First-principles data

When ZrV5Mo6 intermetallic (Immm) is calculated with r²SCAN, the imaginary part of the interband dielectric function at 3 eV is 24 and the imaginary part of the interband dielectric function at 5 eV is 15.

We ran DD-RSH-CAM on interstitial Fe (Fe(i)) in rocksalt MgO (remark: further charges may be stable) and found that its ε(0/1+) − Ev is 7.74 eV and its Ec − ε(0/1+) is 0.83 eV.

When C13H12N2O3 (P-1) is calculated with r2SCAN+rVV10, the ratio of bulk modulus to shear modulus is 2.15, the longitudinal acoustic velocity is 3.93 km s⁻¹, the S-wave velocity VS is 2.11 km s⁻¹, the average speed of sound is 2.35 km s⁻¹, the Debye temperature (ΘD) is 338 K and the minimum lattice thermal conductivity is 1.1 W/mK.

When the (010) face of lanthanum palladium oxide (La4PdO7) (C2/m) (La4PdO7 termination above La4PdO7, from the bulk band edges) is calculated with r²SCAN, the surface EA is 3.3 eV.